Computed values

[DFT-r2SCAN] TaVN3 in Cmcm: unit cell volume = 188.8 Å³, number of formula units Z = 4, volume per atom = 9.440 Å³